Computed values

MgTlO₆Br in P3̄1c
functional: MACE-MPA-0 (machine-learned potential)
cell volume: 218.0 Å³
number of formula units Z: 2

Y3Fe7Si2 in R-3m
functional: r²SCAN
cell volume V (hexagonal axes): 559.4 Å³
number of formula units Z: 3

Ca₂CuZn₂P₃ in P6₃/mmc
functional: r²SCAN
volume of the conventional unit cell: 299.7 Å³
number of formula units Z: 2

fcc Al
functional: r²SCAN+rVV10
unit cell volume: 63.29 Å³
number of atoms in the cell: 4

AlIn3N2PAs in P1
functional: HSE
volume of the unit cell (8 atoms): 150.9 Å³
volume per atom: 18.87 Å³

As2Si3O9 in P63/m
functional: PBE+D3
volume of the conventional unit cell: 380.9 Å³
number of atoms in the cell: 28

NaZnGe in P4/nmm
functional: GGA-PBE
volume of the unit cell: 125.5 Å³
number of formula units Z: 2

Zr₂Ge in P4/nmm
functional: GGA-PBEsol
unit-cell volume (Z = 2): 117.2 Å³
volume per atom: 19.54 Å³

Nb₂O₅ in I4/mmm
functional: MS2
cell volume V: 262.6 Å³
number of atoms in the cell: 14

Sr₃As₄ in Fdd2
functional: GGA-PBEsol
unit cell volume: 1555 Å³
number of atoms in the cell: 56

MgGeO₃ in C2/m
functional: SevenNet-0 (machine-learned potential)
unit cell volume: 225.8 Å³
number of atoms in the cell: 20

Sr₆As₃I₂Cl in C2/m
functional: GGA-PBEsol
unit cell volume: 799.4 Å³
number of formula units Z: 2

ordered Ga₀.₂₅Al₀.₇₅P₀.₂₅As₀.₇₅ in Cm
functional: GGA-PBE
unit cell volume: 366.0 Å³
number of atoms in the cell: 16

NbSnS₄ in P6̄m2
functional: optB88-vdW
volume of the unit cell (Z = 1): 127.5 Å³

ordered CdS₀.₂₅Se₀.₂₅Te₀.₅ in R3m
functional: GGA-PBEsol
volume of the unit cell (hexagonal axes, 24 atoms): 722.9 Å³

FeCo₄ZnSi₂ in P4/mmm
functional: r²SCAN
unit cell volume: 86.56 Å³
number of atoms in the cell: 8